First-principles data

SnZnCa in F4̄3m | DFT-HSE06 | computed minimum direct energy gap 1.20 eV | D_calc 4.53 g cm⁻³ | formation energy ΔE_cp relative to the most competing phases 208 meV per atom
ThLiAsTe in R3m | DFT-HSE06 | computed minimum direct energy gap 2.24 eV